First-principles data

delafossite AgInO2 in R-3m by r2SCAN -> volume of the conventional unit cell (hexagonal axes) 177.8 Å³, number of atoms in the cell 12
Mo₅W₃N₈ in Cm by PBE -> volume of the conventional unit cell 326.3 Å³, number of formula units Z 2
W2Mo4CoRu3 in Amm2 by PBEsol -> volume of the conventional unit cell (Z = 2) 290.7 Å³, volume per atom 14.54 Å³
Sn4PbSe5 in I4/m by LDA -> volume of the conventional unit cell (20 atoms) 520.3 Å³